Simulation summary

Calculations on WS₃ (space group No. 221) with PBE+D3(BJ) yield a conventional cell volume (4 atoms) of 100.5 Å³.
Calculations on BiHg₃I₃ (space group No. 160) with r2SCAN+rVV10 yield a unit cell volume (hexagonal axes) of 811.2 Å³ and a number of atoms in the cell of 21.